Computed values

r2SCAN+U predicts that monoclinic GdCu2O4 (C2/c, no. 15) has a shear modulus of 67 GPa and a Young's modulus of 178 GPa.

r²SCAN predicts that wurtzite BeS (P63mc) (at 300 K) has a median free path (heat carriers) of 150 nm, a median speed (heat carriers) of 4.8 km/s and a median lifetime (heat carriers) of 28 ps.

r²SCAN gives a (100)-oriented surface of tetragonal Mg2Ir5BeB2 (P4/mbm, no. 127) a surface energy of 2.36 J/m².

GGA-PBEsol gives tetragonal NaZnAsO4 (I-4, no. 82) (+1% axial strain in the [100] direction) a lowest optical phonon at the zone centre (negative if imaginary) of 108.1 cm⁻¹, a mean electronic relative permittivity of 2.959 and a long-wavelength refractive index (mean over directions) of 1.720.

r²SCAN predicts that tetragonal Sc2In3 (P4/m, no. 83) has a Curie Weiss temperature of 20 K.

DFT-LDA gives orthorhombic ordered Sn0.75Ge0.25Se (Cmc21, no. 36) (remark: doubtful: it includes the strain energy of another functional's geometry) a formation energy of -0.36 eV per atom.

r²SCAN predicts that hexagonal Sc3Pt2CuIn3 (P-62m, no. 189) has a width of hyperbolic range of 0.12 eV and a mean interband ε2 from 800 to 2500 nm of 26.

r²SCAN predicts that cubic Zr3Ga (Pm-3n, no. 223) has a magnetisation of 0.037 T and a spin polarisation at Fermi level of 34 %.

r²SCAN predicts that Pd4AuTe (Cmmm) has a field gradient Vzz (Te) of -0.96 ×10²¹ V/m².

r²SCAN gives tetragonal Rh3AgZn4 (P4/mmm, no. 123) (remark: metallic, and in good metals electrons carry most of the heat) a bulk over shear modulus of 2.34, a longitudinal sound speed of 5.12 km/s, a transverse sound speed of 2.67 km/s, a mean sound speed of 2.99 km/s, a Debye temperature of 372 K and a minimum lattice thermal conductivity of 1.0 W/(m K).

r²SCAN predicts that the Ga impurity in Au at T = 650 K has a free energy of segregation to grain boundaries of -0.373 eV, a segregation energy at the deepest site of -0.392 eV and a volume added per dissolved atom of -1.578 Å³.

GW (G0W0 from HSE06) predicts that CdCN2 (R-3m) (-0.5% biaxial strain in the (0001) plane) has a theoretical smallest direct gap of 4.285 eV.

rev-vdW-DF2 predicts that Mo3WO12 (Cm) (remark: doubtful) has an electron effective mass of 0.83 electron masses.

MS-PBEl gives trigonal Al3AsSb2 (P3m1, no. 156) (at p = 0.5 GPa) a volume of 27.5 Å³ per atom.

r²SCAN gives tetragonal AgGaAl5 (P4/mmm, no. 123) a colour CIELAB (L*) of 93, a colour CIELAB (a*) of -1, a colour CIELAB (b*) of -1 and a colour CIELAB (C*) of 1.

r2SCAN+rVV10 gives KBiTe2 (R-3m) a highest phonon frequency of 160 cm-1, a highest longitudinal phonon frequency at gamma of 160 cm-1, a mean phonon frequency of 88 cm-1, a Debye temperature of the mean phonon frequency of 168 K, a widest phonon gap of 0 cm-1 and a zero point energy of 16.3 meV/atom.

r2SCAN+rVV10 gives Pmmn Cu3Al(100) on I4/mcm CuAl2(101), fit 2 a work of separation of 2.89 J/m², a shortest distance across of 2.38 Å and a contact potential of 0.257 eV.

r2SCAN+rVV10 predicts that Mg(10-10) covered by V3S(101) has a work of separation of 2.00 J/m², a shortest distance across of 2.43 Å and a contact potential of 0.31 eV.

r2SCAN+rVV10 gives orthorhombic C4H9O3ReS (P212121, no. 19) an energy above hull of 210 meV/atom, a cohesive energy of 4.41 eV/atom, a density of 2.88 g/cm³ and a formation energy with spin-orbit coupling of -0.433 eV/atom.

r²SCAN predicts that the 99Ru Mössbauer spectrum of Ru2GeSi (P4/mmm) has an isomer shift against Ru metal (Ru) of -0.54 mm/s, a quadrupole coupling (Ru) of 0.04 mm/s, a field gradient Vzz (Ru) of 0.51 ×10²¹ V/m² and a field gradient's asymmetry (Ru) of 0.00.

r²SCAN gives Cu3Au-type Mn3Sb a field gradient Vzz (Mn) of 3.98 ×10²¹ V/m², a field gradient's asymmetry (Mn) of 0.99, a quadrupole coupling size (Mn) of 31.7 MHz, a highest NQR line (Mn) of 8.41 MHz, a field gradient Vzz (Sb) of 4.57 ×10²¹ V/m² and a field gradient's asymmetry (Sb) of 0.00.

r2SCAN+rVV10 gives a-Si0.58Mg0.42O1.03N0.36 (remark: a learned potential made the glass; this method failed its lab check; its conductivities tend to be low) a Allen-Feldman thermal conductivity (600 K) of 1.34 W/(m K).

r²SCAN gives monoclinic Hf8FeZn2 (C2/m, no. 12) a magnetisation of 0.032 T and a spin polarisation at Fermi level of 17 %.

r2SCAN+rVV10 gives monoclinic Na2AgOsCl8 (P2/m, no. 10) a field gradient Vzz (Na) of 0.76 ×10²¹ V/m², a field gradient's asymmetry (Na) of 0.13, a quadrupole coupling size (Na) of 1.92 MHz, a highest NQR line (Na) of 0.963 MHz and a field gradient's asymmetry (Ag) of 0.19.